Calculated properties

formula	space group	case	functional	frequency of the lowest Γ-point optical mode (negative values denote imaginary frequencies) [1/cm]	mean electronic dielectric constant ε∞	direction-averaged n(0)
Mg₂HgBeSe₄	R3m, no. 160	on the lattice of BeHgMg2S4	r2SCAN	-28.20	5.679	2.383